Simulation summary

Task: estimate the r²SCAN result for Au2 Ga2 Hf1 Zr1 in P$\bar{6}$m2.
Answer: resistivity times mean free path along worst axis 42.7 ×10⁻¹⁶ Ω m²